At the r2SCAN level, the B19 TiAu martensite (001) surface (outermost layer Au, subsurface Ti) shows a work function of 4.38 eV.
At the r²SCAN+SOC level, a (10-10) slab of hexagonal LaPdIn intermetallic (P-62m, No. 189) (d_slab = 13.1 Å) shows a work function of 2.75 eV.
According to r2SCAN, a (20-1) slab of monoclinic Mg2RuSi2 (magnesium ruthenium silicide) (C2/m, No. 12) has a work function of 3.51 eV.
At the r2SCAN level, the CsCl-type ScPd (211) surface shows a work function of 3.35 eV.
At the r2SCAN level, a (103) slab of tetragonal DyCu2Ge2 (dysprosium copper germanide) (I4/mmm, No. 139) (outermost layer Cu, subsurface Ge) shows a work function of 4.16 eV.
According to vdW-DF2, a (10-10) slab of hexagonal Ca3AuIn3Ge2 (calcium gold indium germanide) (P-62m, No. 189) (d_slab = 12.7 Å) has a work function of 3.53 eV.
According to HSE06, a (100) slab of monoclinic Ga8Al3 intermetallic (C2/m, No. 12) (d_slab = 8.5 Å) (remark: doubtful: the cells may differ in a second way, such as a distortion that only some of them made, so their differences needn't come from the stated change) has a work function of 4.34 eV.
According to r2SCAN, a (10-11) slab of rhombohedral Y2Zr3Zn2 intermetallic (R3m, No. 160) (outermost layer half a plane of Zr, subsurface Y) has a work function of 3.10 eV.
According to r2SCAN, the (100) surface of Cd2SSe (Pmmn) (9.7 Å film) has a work function of 5.09 eV.
According to r2SCAN, the (110) surface of Fe5Si2B (I4/mcm) (ending in 2 Fe over Si) has a work function of 4.50 eV.
At the r2SCAN level, the (010) surface of Fe2GaB2 (Cmmm) shows a work function of 4.76 eV.
At the r2SCAN level, the (110) surface of Mg2Rh3Zn (Cmmm) (ending in Rh over Mg, Rh and Zn) shows a work function of 4.30 eV.
At the r2SCAN level, a (10-1) slab of monoclinic NiPdSi2 (nickel palladium silicide) (P2_1/m, No. 11) (outermost layer Si, subsurface Si and NiPd) shows a work function of 5.00 eV.
According to PBEsol, the (010) surface of Ti4TaRu (C2/m) (8.9 Å film) has a work function of 4.49 eV.
At the PBEsol level, a (010) slab of monoclinic PtPd5 intermetallic (C2/m, No. 12) (d_slab = 12.4 Å) shows a work function of 5.01 eV.
According to r2SCAN, a (110) slab of tetragonal VMo2O6 (vanadium molybdenum oxide) (P4_2/mnm, No. 136) has a work function of 5.14 eV.
At the r2SCAN level, a (110) slab of tetragonal Sr2AgGa intermetallic (P4/mmm, No. 123) (d_slab = 13.5 Å) shows a work function of 2.74 eV.
At the r²SCAN+rVV10 level, a (0001) slab of rhombohedral Pt2Te3 (platinum telluride) (R-3m, No. 166) (outermost layer Te, subsurface Pt, Te, Te and Pt) shows a work function of 4.67 eV.
According to PBEsol, a slab cut parallel to the (100) plane of Co3Pt4Ni2 intermetallic (roughly 8 angstroms thick, using the ordered phase's crystallographic axes, outermost platinum atoms replaced by aluminum) has a work function of 4.32 eV.
At the r2SCAN level, a (011) slab of orthorhombic HfTi2Mn intermetallic (Immm, No. 71) (outermost layer half a plane of Hf, subsurface Ti) shows a work function of 3.71 eV.
According to r2SCAN, a (10-11) slab of rhombohedral Fe6Si (iron silicide) (R-3m, No. 166) (outermost layer half a plane of Fe, subsurface Fe, Fe, Fe, Fe and Si) has a work function of 4.02 eV.
According to PBEsol, a (001) slab of monoclinic Ba3Pd3Cu intermetallic (C2/m, No. 12) (d_slab = 14.9 Å) has a work function of 2.57 eV.
At the vdW-DF-cx level, a (10-10) slab of rhombohedral MgAu4CuAl2 intermetallic (R-3m, No. 166) (d_slab = 3.9 Å) shows a work function of 4.05 eV.
According to r²SCAN+rVV10, the (01-15) surface of Th4AuAs3 (R-3m) has a work function of 3.10 eV.